compound & symmetry & system & theory & remark & binding energy of a single interstitial Fe atom [eV] \\
\hline
beta-cadmium diphosphide & P4₃2₁2 & Feᵢ defect & DFT (r2SCAN) & with the framework broken & -1.95 \\